r2SCAN predicts that Rb3IrF7 (Cm) has a net spin moment of 0.09 Bohr magnetons per atom.
r2SCAN gives the (101) facet of Ca2In (Pnma) (Ca termination above In and Ca) a work function Φ of 2.96 eV.
r2SCAN gives Sc6Ge2AsTe3 (C2/m) a d_NN(Sc–Ge) of 2.69 Å, a d_NN(Sc–As) of 2.74 Å and a d_NN(Sc–Te) of 2.98 Å.
r2SCAN predicts that WO3 (P212121) (at 600 K) has a cubic anharmonic force as a percentage of the harmonic force at classical thermal displacements of 18, a 100 × τ_4ph⁻¹/τ_total⁻¹ for heat-carrying modes of 11 and an off-diagonal contribution to lattice thermal conductivity in percent of 18.
r2SCAN predicts that Hf6ZnSn2 (P-62m) has a ρλ along the worst axis of 46.7 ×10⁻¹⁶ Ω m².
r2SCAN gives chalcopyrite-type ZnSiP2 a NLO coefficient d_powder of 44.3 pm/V, a maximum second-order NLO coefficient d for co-polarized fundamental and SH waves of 60.5 pm/V and a Miller's ratio of 0.072 pm/V.
r2SCAN gives Sc6Al2O (Fm-3m) a second-order elastic constant C11 of 116 GPa, a second-order elastic constant C12 of 67.9 GPa and a second-order elastic constant C44 of 65.1 GPa.
r2SCAN gives Sr2Y2NaAgSe6 (Amm2) a lowest ω_opt(Γ) (< 0 if imaginary) of 31.12 cm^-1.